First-principles data

We ran HSE06+BSE on rhombohedral MgB2GeO6 (space group R-3, No. 148) (under biaxial strain of +4.5% in the (11-20) plane) and found that its E_B of the lowest-lying direct exciton is 0.717 eV, its lowest bright exciton energy is 5.293 eV and its BSE refractive index at 589 nm is 1.850. We ran r²SCAN on Ag2SbTeS4 (space group C2/c) and found that its n(Ag 4d) per atom summed over filled states is 9.8, its mean energy of the filled silver 4d states measured from the Fermi level is -3.80 eV, its n(Sb 5s) per atom summed over filled states is 1.9, its mean energy of the filled antimony 5s states measured from the Fermi level is -8.74 eV, its n(Sb 5p) per atom summed over filled states is 2.3 and its n(Te 5s) per atom summed over filled states is 2.0. We ran HSE on Ruddlesden-Popper Ba2ZrO4 (space group I4/mmm, No. 139) (remark: doubtful) and found that its average electron effective mass is 0.52 m_0. We ran r2SCAN+rVV10 on orthorhombic ordered AuBr0.75Cl0.25 (space group Cmm2, No. 35) and found that its E above hull is 12 meV per atom, its cohesive energy is 2.78 eV atom⁻¹, its mass density is 8.33 g/cm3 and its E_form (SOC) is -0.127 eV atom⁻¹. We ran r2SCAN+rVV10 on rhombohedral ordered Rb0.8Na0.2At (space group R-3m, No. 166) and found that its formation energy from the elements is -1.45 eV atom⁻¹. When monoclinic Co4Ni3Pd (space group C2/m, No. 12) is calculated with r²SCAN, the stiffness matrix element C46 is -52.0 GPa. We ran r²SCAN on orthorhombic Pb4SnS3Se2 (space group Imm2, No. 44) (under biaxial strain of -1% in the (100) plane) and found that its energy difference ΔE with respect to the unstrained lattice is 1.781 meV per atom and its avg. in-plane stress (+ = tension) is -1.064 GPa. When SrCa2MgAg4 (space group R-3m) is calculated with r²SCAN, the colour parameter L* is 88, the a* value is 0.00, the b* (CIELAB color) is -1 and the C* is 1. We ran HSE on Zn on Ga's site next to Zn on Ga's site in CuAu-I ordered InGaAs2 (space group P-4m2) (an ordered alloy) (remark: shallow levels aren't counted) and found that its only stable defect charge is -2 e. When tetragonal ordered B2CSe0.5S0.5 (space group I-4, No. 82) is calculated with PBEsol+D3(BJ), the volume is 9.1 Å³/atom. When triclinic Mg2MnTaO6 (space group P1, No. 1) is calculated with HSE, the maximum absolute local magnetic moment on Mn (atomic-sphere integration) is 3.32 Bohr magnetons. We ran LDA on orthorhombic SnPbSi2O8 (space group Cmm2, No. 35) and found that its m_h* (harmonic average over directions) is 1.636 m_0. When the Si2CN4 (100)/PbO (100) interface is calculated with r2SCAN+rVV10, the work of separation is 0.27 J/m2, the shortest interatomic distance across the interface is 2.98 Å and the dipole potential step across the interface is 0.65 eV. When monoclinic Ag2Al (space group Cm, No. 8) is calculated with r²SCAN, the optical absorption per unit volume of a small spherical particle in water between 400 and 700 nm is 15 μm²/μm³ and the optical absorption per unit volume of a small spherical particle in water between 700 and 1350 nm is 3.8 μm²/μm³. When HBr phase III (space group Cmc2_1, No. 36) (P = 0.5 GPa) is calculated with r2SCAN+D3(BJ), the lowest zone-centre optic mode frequency (negative when imaginary) is 51.14 cm-1. When orthorhombic Ba2PtZn (space group Amm2, No. 38) is calculated with r²SCAN, the reflectance dip wavelength is 400 nm and the reflectance at the dip is 36 %. When monoclinic LiSO3F (space group C2/m, No. 12) is calculated with r2SCAN+rVV10, the electron effective mass at 14° from the normal to the ab plane is 0.59 m_0, the m_e* (14° from [100]) is 0.68 m_0 and the m_e*[010] is 0.68 m_0. We ran r²SCAN on orthorhombic Cs2SeOF4 (space group Cmcm, No. 63) and found that its electric field gradient V_zz at Se is -50.9 ×10²¹ V/m², its quadrupole asymmetry parameter for selenium is 0.00, its electric field gradient V_zz at O is 14.6 ×10²¹ V/m², its quadrupole asymmetry parameter for oxygen is 0.05, its magnitude of C_Q(O) is 9.03 MHz and its highest NQR transition frequency for O is 2.71 MHz. When BaSrZn2F8 (space group I-4) is calculated with r²SCAN, the E above hull is 45 meV per atom, the cohesive energy is 4.53 eV atom⁻¹ and the mass density is 4.54 g/cm3. When Cu on Mg's site in Cu2MgSnTe4 (space group I-4) (in the growth that favours it most) is calculated with r2SCAN+rVV10 with HSE06 band edges, the defect formation energy with E_F halfway between the VBM and CBM is 0.00 eV. We ran r²SCAN on monoclinic HfTi3N5 (space group C2/m, No. 12) and found that its mass density is 7.12 g/cm3, its energy above the convex hull of competing phases is 29 meV per atom, its cohesive energy is 6.72 eV atom⁻¹ and its density of states at the Fermi energy is 0.26 per eV per atom. When ScNiB4 (space group Pbam) is calculated with r²SCAN, the absorptive part of the interband relative permittivity at 0.5 eV is 58, the absorptive part of the interband relative permittivity at 0.75 eV is 46, the absorptive part of the interband relative permittivity at 1 eV is 25, the absorptive part of the interband relative permittivity at 1.25 eV is 18, the absorptive part of the interband relative permittivity at 1.5 eV is 14 and the absorptive part of the interband relative permittivity at 2 eV is 13. We ran r²SCAN on Fe0.84Co0.06B0.1 glass (remark: a learned potential made the glass) and found that its vibrational specific heat (harmonic, T = 100 K) is 0.241 J/(g K), its vibrational specific heat (harmonic, T = 150 K) is 0.334 J/(g K), its vibrational specific heat (harmonic, T = 200 K) is 0.384 J/(g K), its vibrational specific heat (harmonic, T = 250 K) is 0.414 J/(g K), its vibrational specific heat (harmonic, T = 300 K) is 0.433 J/(g K) and its vibrational specific heat (harmonic, T = 400 K) is 0.453 J/(g K). When orthorhombic TiCoNiRh (space group Pmmm, No. 47) is calculated with r²SCAN, the real part of the dielectric constant at a wavelength of 633 nm is 9.9 and the Im(ε) at 633 nm is 51. When orthorhombic ZnSeO4 (space group Pnma, No. 62) is calculated with r²SCAN, the n(Zn 3d) per atom summed over filled states is 9.9, the centre of gravity of the occupied Zn 3d states with respect to the top of the valence band is -4.00 eV, the n(Se 4p) per atom summed over filled states is 1.4, the centre of gravity of the occupied Se 4p states with respect to the top of the valence band is -5.70 eV, the n(O 2p) per atom summed over filled states is 5.0 and the centre of gravity of the occupied O 2p states with respect to the top of the valence band is -2.67 eV. We ran r2SCAN+U on V2O3 (space group C2/c) and found that its stiffness matrix element C44 is 108 GPa, its stiffness matrix element C55 is 107 GPa, its stiffness matrix element C66 is 84.9 GPa, its stiffness matrix element C15 is -5.7 GPa, its stiffness matrix element C25 is -11.8 GPa and its stiffness matrix element C35 is -5.9 GPa. When Ru2O2F3 (space group C2/c) is calculated with r²SCAN, the stiffness matrix element C46 is -41.4 GPa. We ran r2SCAN+U on monoclinic NiP2O6 (space group C2/c, No. 15) and found that its F_vib including zero-point energy at 50 K is 98 meV per atom, its F_vib including zero-point energy at 100 K is 97 meV per atom, its F_vib including zero-point energy at 200 K is 90 meV per atom, its F_vib including zero-point energy at 298 K is 78 meV per atom, its F_vib including zero-point energy at 600 K is 9 meV per atom and its F_vib including zero-point energy at 1000 K is -133 meV per atom. We ran r²SCAN on rhombohedral CrMnFeAl (space group R3m, No. 160) and found that its real part of the dielectric constant at a wavelength of 633 nm is 6.3 and its Im(ε) at 633 nm is 26. We ran r²SCAN on W0.54Ta0.38Ir0.08 glass (remark: a learned potential made the glass; some cells are partly ordered; this method failed its lab check) and found that its total thermal conductivity at 100 K is 2.12 W m-1 K-1, its total thermal conductivity at 150 K is 3.01 W m-1 K-1, its total thermal conductivity at 200 K is 3.88 W m-1 K-1, its total thermal conductivity at 250 K is 4.75 W m-1 K-1, its total thermal conductivity at 400 K is 7.40 W m-1 K-1 and its total thermal conductivity at 500 K is 9.17 W m-1 K-1. When P substituting for S (5-fold site) in MnSbS2Cl (space group Pnma) (1 in 16) is calculated with PBEsol+DMFT (remark: not the ground state), the largest screened d-shell local moment in the paramagnetic phase is 4.818 Bohr magnetons and the largest instantaneous d-shell moment m_inst is 4.837 Bohr magnetons. We ran r²SCAN on Lu2MoO6 (space group C2/c) and found that its centre of the most intense infrared absorption band is 718 cm-1, its integrated molar absorption coefficient of the strongest IR band is 1138 km/mol, its ΣI_IR is 8084 km/mol and its highest polar longitudinal optical phonon frequency is 880 cm-1.